First-principles data

Crystal  Space group  Functional  Remark  Magnetic moment [μB/formula unit]
Cu$_2$Mn$_3$O$_8$  C2/m  r2SCAN  -  0.00
Cs3TlV2O6F2  P-3m1  BEEF-vdW  -  0.00
Sr$_2$CoCu  R3m  r2SCAN  doubtful: the cell isn't fully relaxed; another spin order may be lower  1.82
PrNiAs$_2$  I$\bar{4}$m2  r2SCAN  4f moments left out  0.00
LaNi12B6  Cmc21  HSEsol  -  0.35
Fe2CoAg  Pmmm  PBE  another spin order may be lower  7.01
ScCo$_2$  Fd$\bar{3}$m  PBE  -  1.78
Sc$_2$FeCoO$_6$  R3  HSE06  other calculations of this phase find no net moment  5.0